| Formula | Space group | Case | Theory | Plasma energy from the DMFT conductivity integrated up to 0.5 eV [eV] |
|---|---|---|---|---|
| Co₂CsAs₂ | I4/mmm | double counting: fixed, bands: pbesol, kelvin: 600, wavelength: 5000 | PBEsol+DMFT at 600 K with no U on the anions and a fixed double counting, paramagnetic, from the conductivity under 0.5 eV | 3.02 |
| Sc7Hf2TaN10 | P2/m | double counting: following, bands: r2scan, kelvin: 600, wavelength: 633 | r2SCAN+DMFT at 600 K with no U on the anions, paramagnetic, from the conductivity under 0.5 eV | 5.21 |